| Formula | Theory | Remark | Result |
|---|---|---|---|
| Cmcm ScGe2(010) on Cmcm InPO4(011) | r²SCAN+rVV10 | this method failed a lab check: work of separation | ideal work of separation (W_sep) 2.43 J m-2 |
| Fm-3m ScSb(100) on Im-3m W(110) | r²SCAN+rVV10 | - | ideal work of separation (W_sep) 2.70 J m-2; closest atomic contact across the interface 2.68 Å; contact potential V_c -0.68 eV |
| film of P-62m TaN (10-10) on Pm-3m ScAl3 (111) | r²SCAN+rVV10 | - | ideal work of separation (W_sep) 4.07 J m-2; closest atomic contact across the interface 1.98 Å; contact potential V_c 0.35 eV |
| film of F-43m GaSb (110) on I-43d Th3P4 (110) | r²SCAN+rVV10 | - | ideal work of separation (W_sep) 1.22 J m-2; closest atomic contact across the interface 2.44 Å; interfacial dipole energy 0.34 eV |
| film of Pnma TiSi (110) on Pm-3m Pd3Sn (100) | r²SCAN+rVV10 | - | ideal work of separation (W_sep) 3.49 J m-2; closest atomic contact across the interface 2.26 Å; contact potential V_c -0.92 eV |
| film of I-4 BAsO4 (100) on P4/nmm BaHI (001) | r²SCAN+rVV10 | - | ideal work of separation (W_sep) 0.131 J m-2; closest atomic contact across the interface 3.05 Å; interfacial dipole energy -0.124 eV |
| film of P42/nmc HfO2 (001) on F-43m LiAlGe (110), fit 2 | r²SCAN+rVV10 | - | ideal work of separation (W_sep) 1.20 J m-2; closest atomic contact across the interface 1.76 Å; interfacial dipole energy -0.435 eV |
| film of Pm-3m SrTiO3 (110) on F-43m CuBr (110) | r²SCAN+rVV10 | - | ideal work of separation (W_sep) 0.792 J m-2; closest atomic contact across the interface 1.91 Å; interfacial dipole energy -1.00 eV |
| film of Cmcm YSi (001) on R-3m CdCN2 (01-12) | r²SCAN+rVV10 | this method failed a lab check: work of separation | ideal work of separation (W_sep) 1.49 J m-2 |
| film of Fm-3m Li3Sb (111) on R-3m Bi2Te3 (0001) | r²SCAN+rVV10 | - | ideal work of separation (W_sep) 0.56 J m-2; closest atomic contact across the interface 2.78 Å |
| R-3 TiNb3O6(10-11) on F-43m ZnS(110) | r²SCAN+rVV10 | - | ideal work of separation (W_sep) 0.846 J m-2; closest atomic contact across the interface 2.02 Å; interfacial dipole energy -1.11 eV |
| film of Fm-3m YB12 (100) on Pnma IrSi (011) | r²SCAN+rVV10 | - | ideal work of separation (W_sep) 2.96 J m-2; closest atomic contact across the interface 2.04 Å; contact potential V_c 0.322 eV |